HSE06 with r²SCAN's spin-orbit shift predicts that PtS2 on SnS2 has a computed energy gap of the bottom layer of 2.46 eV and a computed energy gap of the top layer of 2.62 eV.